Calculated properties

r2SCAN meta-GGA predicts that LiErGe (P-62m) has a pressure coefficient of the highest-frequency mode of 9.5 cm-1/GPa, a Grüneisen constant of the highest-frequency vibration of 1.54, a minimum phonon Gruneisen parameter with a low-frequency cutoff of 50 cm-1 of 0.9 and a bulk modulus of 66 GPa. r²SCAN+U gives Ba$_{3}$Nb$_{2}$MoO$_{9}$ (P-3m1) a pressure coefficient of the highest-frequency mode of 5.9 cm-1/GPa, a Grüneisen constant of the highest-frequency vibration of 1.38, a minimum phonon Gruneisen parameter with a low-frequency cutoff of 50 cm-1 of 0.38 and a bulk modulus of 171 GPa. r2SCAN meta-GGA gives D022 TaPd$_{3}$ (I4/mmm) a pressure coefficient of the highest-frequency mode of 2.0 cm-1/GPa, a Grüneisen constant of the highest-frequency vibration of 2.12, a minimum phonon Gruneisen parameter with a low-frequency cutoff of 50 cm-1 of 2.12 and a bulk modulus of 230 GPa. r2SCAN meta-GGA predicts that YCuIn (P-62m) has a pressure coefficient of the highest-frequency mode of 4.7 cm-1/GPa, a Grüneisen constant of the highest-frequency vibration of 2.23, a minimum phonon Gruneisen parameter with a low-frequency cutoff of 50 cm-1 of 1.4 and a bulk modulus of 83 GPa.